formula & space group & case & method & wire-grid extinction ratio at 193 nm [dB] & wire-grid transmittance at 193 nm [%] \\
\hline
Ta$_{2}$HfMg$_{5}$N$_{8}$ & P$\bar{1}$ & gap: HSE06, wavelength: 193, period: 100, width: 30, height: 150 & Meep, on r2SCAN with the gap of HSE06 & 38.2 & 28 \\
hexagonal La$_{2}$O$_{2}$S & - & - & Meep, on r2SCAN+rVV10 with the gap of HSE06 & 39.2 & 20 \\
pyrophanite (MnTiO3) & R-3 & - & Meep, on r2SCAN+U with the gap of HSE06 & 34.7 & 26 \\
PtBa$_{2}$O$_{3}$ & Immm & gap: HSE06, wavelength: 193, period: 100, width: 30, height: 150 & Meep, on r2SCAN with the gap of HSE06 & 37.8 & 27 \\